Simulation summary

| crystal | space group | system | method | remark | result |
|---|---|---|---|---|---|
| CsCuGaF6 | Imma | - | r2SCAN+U | - | largest spin moment within a sphere 0.82 μB; mean spin splitting in the top 1 eV of filled states 0.027 eV; mean spin splitting in the bottom 1 eV of empty states 0.012 eV; best other order less best altermagnet 0.0 meV per magnetic atom |
| RbNa2SbO4 | I-42m | - | HSE06 | - | formation energy -1.59 eV/atom |
| RbTcHCl6 | P1 | - | r2SCAN+rVV10 | - | electrons per atom (filled shells, Rb 4p) 6.0; band centre from the valence band top (filled shells, Rb 4p) -9.31 eV; electrons per atom (filled shells, Tc 4d) 5.1; band centre from the valence band top (filled shells, Tc 4d) -2.93 eV; electrons per atom (filled shells, H 1s) 0.5; band centre from the valence band top (filled shells, H 1s) -6.70 eV |
| In2PSb | P1 | neutral In-site vacancy (VIn) (site 2 of 4), 32-atom cell, from the pure elements | LDA | doubtful: it includes the strain energy of another functional's geometry | formation energy 2.77 eV |
| BaRhPF | P4/nmm | - | r²SCAN | - | states at the Fermi level per eV per atom of its element (Ba 5d) 0.17; states at the Fermi level per eV per atom of its element (Rh 4d) 0.58; states at the Fermi level per eV per atom of its element (P 3p) 0.36; states at the Fermi level per eV per atom of its element (F 2p) 0.009 |
| Y6ScTe8 | Fm-3m | - | r2SCAN+rVV10 | - | states at the Fermi level 0.46 per eV per atom |
| CaMgSn | Pnma | mobile holes (h⁺) | HSE06 with spin–orbit coupling | - | highest power factor over relaxation time (300 K) 2.4 ×10¹⁰ W/(m K² s); highest power factor over relaxation time (600 K) 9.1 ×10¹⁰ W/(m K² s); highest power factor over relaxation time (900 K) 19 ×10¹⁰ W/(m K² s) |
| rubidium telluride | P6_3/mmc | - | r2SCAN and r2SCAN+rVV10 | - | electronic permittivity 3.97; ionic permittivity 6.30; refractive index 1.99; birefringence 0.031; reflectance below the gap 0.110; electronic polarisability 14.7 Å³ per formula unit |
| Mn7F18 | P-1 | - | r2SCAN+U | - | energy above hull 48 meV/atom; density 3.20 g/cm³ |
| Rb2NaNpBr6 | P2_1/c | - | r2SCAN+U | - | sizes of spin moments (with spin-orbit coupling, Np) 3.65 μB; net spin moment (with spin-orbit coupling) 3.88 μB per formula unit |
| FrMoF4 | P4/mbm | - | r2SCAN+U | - | nearest neighbours (Mo–F) 2.03 Å; nearest neighbours (Fr–F) 3.19 Å |
| Er2Fe12P7 | Pm | - | r²SCAN | - | mean Bader charge (Er) 1.61 e; mean Bader charge (Fe) 0.38 e; mean Bader charge (P) -1.11 e |
| HfZrNi4 | F-43m | - | r²SCAN | - | shear modulus 87.3 GPa; Young's modulus 227 GPa; Poisson ratio 0.30; density 10.2 g/cm³; hydrostatic bulk modulus 188 GPa; universal anisotropy index 0.02 |
| BaZnB2O5 | C2 | mobile holes (h⁺) | r2SCAN with spin–orbit coupling | - | Seebeck coefficient at 600 K (doping 1e+18 per cm³) 799 μV/K; Seebeck coefficient at 600 K (doping 1e+19 per cm³) 600 μV/K; Seebeck coefficient at 600 K (doping 1e+20 per cm³) 402 μV/K; Seebeck coefficient at 600 K (doping 1e+21 per cm³) 204 μV/K |
| K3PuI6 | P21/c | - | r2SCAN+U | - | energy above hull 6 meV/atom; density 4.09 g/cm³ |
| Ti2PdSb3 | P-4m2 | - | r2SCAN-L | - | formation energy -0.39 eV/atom |